First-principles data

r2SCAN meta-GGA run on Hf2VFe3 [R-3m] finished: unit cell volume (hexagonal axes, Z = 3) = 267.5 Å³
r2SCAN+rVV10 run on Ba12Pd5Cu [C2/m] finished: unit cell volume (Z = 2) = 1630 Å³
PET-OMat-S (machine-learned potential) run on ZnSiP2 [R3m] finished: volume of the unit cell (hexagonal axes, Z = 3) = 234.8 Å³
DFT (PBEsol) run on KO3Cl phase II finished: cell volume (hexagonal axes, Z = 3) = 247.6 Å³
vdW-DF2 run on Pd3Rh [Pm-3m] finished: cell volume (4 atoms) = 66.18 Å³
GFN1-xTB (tight binding) run on In3P2As [Cm] finished: unit cell volume = 649.0 Å³, number of formula units Z = 4
PET-OMAD-S (machine-learned potential) run on LaY5As6 [C2/m] finished: unit cell volume (24 atoms) = 590.2 Å³
DFT (PBEsol) run on BaGeF6 [R-3m] finished: conventional cell volume (hexagonal axes, Z = 3) = 328.2 Å³
r2SCAN meta-GGA run on Al4RhCu3 [Cmmm] finished: unit-cell volume = 207.7 Å³, number of formula units Z = 2, volume per atom = 12.98 Å³
DFT (PBE) run on L12 Al3Ti [Pm-3m] finished: volume of the conventional unit cell = 62.95 Å³, number of formula units Z = 1
r2SCAN meta-GGA run on W2Hf2C3 [C2/m] finished: cell volume V = 178.6 Å³, number of formula units Z = 2, volume per atom = 12.76 Å³
PET-OMat-S (machine-learned potential) run on Pd2Sc7Te2 [Imm2] finished: unit cell volume = 499.6 Å³, number of atoms in the cell = 22, volume per atom = 22.71 Å³
r2SCAN0 run on K4RbF5 [C2/m] finished: unit cell volume = 385.6 Å³, number of formula units Z = 2
rev-vdW-DF2 run on dhcp Au finished: volume of the conventional unit cell (4 atoms) = 70.27 Å³
r2SCAN meta-GGA run on Al2PtOsY2 [Pmc2_1] finished: unit cell volume = 232.8 Å³, number of formula units Z = 2, volume per atom = 19.40 Å³
r2SCAN+U run on Cr7AlCa8F40 [P-1] finished: unit cell volume = 783.4 Å³, number of atoms in the cell = 56